{"formula": "1T-SnSe2", "sg": "P-3m1", "xc": "PET-MAD-S 1.6+D3(BJ) (machine-learned potential)", "conventional cell volume (Z = 1) [Å³]": 78.28}
{"formula": "EuGa4", "sg": "I4/mmm, no. 139", "xc": "r²SCAN", "cell volume (Z = 2) [Å³]": 201.7}